Computed values

Formula  Symmetry  Functional  Result
monoclinic CsAgLaBr₅  C2/c  r2SCAN+rVV10  Cs 5p electron count per atom (filled states) 6.0; occupied Cs 5p band centre relative to the VBM -6.94 eV; Ag 4d electron count per atom (filled states) 9.9; occupied Ag 4d band centre relative to the VBM -1.79 eV; La 5d electron count per atom (filled states) 1.6; La 4f electron count per atom (filled states) 0.2
Sr6YRh(BO3)6  R-3  DFT-r2SCAN  O 2p electron count per atom (filled states) 5.0; occupied O 2p band centre relative to the VBM -3.34 eV
Na4PbPd3O8  C2/m  DFT-r2SCAN  O 2p electron count per atom (filled states) 5.0; occupied O 2p band centre relative to the VBM -3.26 eV
orthorhombic Sc₃Rh₄As₄  Immm  DFT-r2SCAN  Sc 3d electron count per atom (filled states) 1.9; Sc 3d-band center vs. EF (occupied states) -2.51 eV; Rh 4d electron count per atom (filled states) 8.3; Rh 4d-band center vs. EF (occupied states) -2.99 eV; As 4s electron count per atom (filled states) 1.5; As 4s-band center vs. EF (occupied states) -12.29 eV
monoclinic Cs₂NaMnF₆  C2/m  r2SCAN+U  Cs 5p electron count per atom (filled states) 5.9; occupied Cs 5p band centre relative to the VBM -6.62 eV; Mn 3d electron count per atom (filled states) 4.8; occupied Mn 3d band centre relative to the VBM -3.85 eV; F 2p electron count per atom (filled states) 5.7; occupied F 2p band centre relative to the VBM -3.50 eV
Ce2CdO2Se2  P42/nmc  DFT-r2SCAN  O 2p electron count per atom (filled states) 4.7; occupied O 2p band centre relative to the VBM -5.05 eV; Se 4p electron count per atom (filled states) 4.9; occupied Se 4p band centre relative to the VBM -3.70 eV
tetragonal YCoGe₃  I4mm  DFT-r2SCAN  Ge 4p electron count per atom (filled states) 2.7; Ge 4p-band center vs. EF (occupied states) -3.87 eV
Li3In2(PO4)3  P21/c  DFT-r2SCAN  O 2p electron count per atom (filled states) 5.0; occupied O 2p band centre relative to the VBM -2.57 eV